When MnSb2Se5 (space group R-3m) is calculated with r2SCAN+rVV10, the unit cell volume (hexagonal axes) is 592.6 Å³ and the number of atoms in the cell is 24.
We ran LDA on magnesium selenide (MgSe) (space group P6_3mc) and found that its unit cell volume (20 atoms) is 506.2 Å³.
We ran LDA on Cd5ZnSe5Te (space group Pmm2) and found that its cell volume V (12 atoms) is 329.6 Å³.
We ran SCAN on KH2PO3Te (space group Cm) and found that its unit cell volume (Z = 2) is 260.6 Å³.
We ran r²SCAN on ZnAlN (space group Pm) and found that its cell volume V is 948.5 Å³, its number of formula units Z is 26 and its volume per atom is 12.16 Å³.
We ran r2SCAN+rVV10 on Y2Cu2Ge3 (space group Cmcm) and found that its conventional cell volume (Z = 4) is 502.9 Å³ and its volume per atom is 17.96 Å³.
When RuPt (space group P4/mmm) is calculated with PET-OMAD-S (machine-learned potential), the cell volume is 28.23 Å³, the number of formula units Z is 1 and the volume per atom is 14.12 Å³.
When Hf2TiO6 (space group C2/m) is calculated with r2SCAN+U, the conventional cell volume is 195.5 Å³ and the number of formula units Z is 2.
When Al2B3N5 (space group I-4m2) is calculated with HSE06, the cell volume is 149.7 Å³ and the number of atoms in the cell is 20.
We ran r2SCAN+rVV10 on Ti3W2O11Cl2 (space group P2_1) and found that its unit-cell volume is 515.2 Å³ and its number of formula units Z is 2.
We ran r²SCAN on argentic oxide (AgO) (space group C2/c) and found that its unit cell volume (Z = 8) is 237.3 Å³.
We ran r2SCAN+rVV10 on NbIrPt6B (space group P4/mcc) and found that its volume of the unit cell is 530.6 Å³, its number of atoms in the cell is 36 and its volume per atom is 14.74 Å³.
We ran PW91 on elemental silicon (Si) and found that its cell volume V is 163.6 Å³ and its number of atoms in the cell is 8.
We ran r2SCAN+U on Cu2O3 (space group R-3c) and found that its unit-cell volume (hexagonal axes, 30 atoms) is 282.6 Å³.
When trigonal Se (space group P3221) is calculated with PET-OMat-S+D3(BJ) (machine-learned potential), the unit-cell volume is 75.87 Å³ and the number of atoms in the cell is 3.
When Cu3Ni3Sn2 (space group Fmmm) is calculated with GGA-PBEsol, the unit cell volume is 417.1 Å³, the number of atoms in the cell is 32 and the volume per atom is 13.04 Å³.
When Hf3Si3N8 (space group Imm2) is calculated with GGA-PBE, the unit cell volume is 328.8 Å³ and the number of formula units Z is 2.
We ran GGA-PBE on SnGeSe2 (space group Pm) and found that its unit cell volume is 105.8 Å³ and its number of atoms in the cell is 4.
When LaNi2Ga (space group R-3m) is calculated with GGA-PBEsol, the unit-cell volume (hexagonal axes) is 212.0 Å³ and the number of atoms in the cell is 12.
We ran r2SCANh+SOC on Sc3In2Al2N7 (space group R3m) and found that its unit cell volume (hexagonal axes) is 452.2 Å³ and its number of formula units Z is 3.
We ran r²SCAN on Cu4Hg2SiGeS8 (space group Pm) and found that its unit cell volume is 312.9 Å³ and its number of formula units Z is 1.
We ran PET-MAD-S 1.6 (machine-learned potential) on AgIn2AsTe2 (space group I-4m2) and found that its unit cell volume (Z = 2) is 384.0 Å³ and its volume per atom is 32.00 Å³.
When Sc2Au3Ga5 (space group Ibam) is calculated with r²SCAN, the volume of the unit cell is 731.2 Å³, the number of formula units Z is 4 and the volume per atom is 18.28 Å³.
We ran GGA-PBEsol on NiAg2Cu4 (space group Cm) and found that its unit-cell volume is 178.2 Å³ and its number of atoms in the cell is 14.
We ran MACE-MPA-0 (machine-learned potential) on Ta4Nb2C3 (space group Cm) and found that its volume of the conventional unit cell (18 atoms) is 251.8 Å³.
We ran GGA-PBEsol on NaCdCO3F (space group P-6m2) and found that its unit cell volume is 92.09 Å³ and its number of atoms in the cell is 7.
When SrMnCoP2 (space group I-4m2) is calculated with GGA-PBEsol, the unit cell volume (10 atoms) is 159.9 Å³.
When TiPtCu2Zn (space group P2_1/m) is calculated with r²SCAN, the cell volume is 135.6 Å³ and the number of formula units Z is 2.
When Ta5B6 (space group Cmmm) is calculated with r²SCAN, the volume of the unit cell (22 atoms) is 233.9 Å³.
We ran r2SCAN+rVV10 on Mn5PtAs2 (space group P2_1/m) and found that its unit cell volume (Z = 2) is 247.0 Å³.
We ran PET-OMat-S (machine-learned potential) on cobalt monogermanide (CoGe) (space group Pnma) and found that its unit cell volume (Z = 4) is 106.5 Å³ and its volume per atom is 13.31 Å³.
When layered lithium cobalt dioxide (space group R-3m) is calculated with BLYP, the unit cell volume (hexagonal axes, 12 atoms) is 102.7 Å³.